Simulation summary

- Cs2InGaCl6 [Fm-3m]: r2SCAN+rVV10 unit-cell volume 1212 Å³, number of formula units Z 4
- LiAuGeO4 [C2/c]: r²SCAN unit-cell volume (Z = 4) 342.7 Å³
- BeCdSSe [R3m]: HSE unit-cell volume (hexagonal axes, Z = 3) 252.6 Å³
- beta-W-type Nb3In: PET-OMAD-S (machine-learned potential) unit-cell volume (Z = 2) 145.8 Å³
- cubic perovskite SrZrO3: GGA-PBE unit-cell volume 72.62 Å³, number of atoms in the cell 5
- Ba3Sc4O9 [R-3]: r²SCAN unit-cell volume (hexagonal axes, Z = 3) 691.1 Å³
- HfO2 [P42/nmc]: PET-OMAD-S (machine-learned potential) unit-cell volume (6 atoms) 65.20 Å³
- BiInS2 [R-3m]: r2SCAN+rVV10 unit-cell volume (hexagonal axes, 12 atoms) 307.0 Å³
- ZnGa2SiAs4 [I-42m]: HSE unit-cell volume 356.8 Å³, number of atoms in the cell 16
- Be2Cd2Se3Te [Pm]: SG4 unit-cell volume 186.9 Å³, number of formula units Z 1
- Ru3Se5F2 [Pmma]: r2SCAN+rVV10 unit-cell volume (Z = 2) 374.6 Å³, volume per atom 18.73 Å³
- IrPdSn2 [Pmc21]: r²SCAN unit-cell volume (Z = 2) 155.0 Å³, volume per atom 19.38 Å³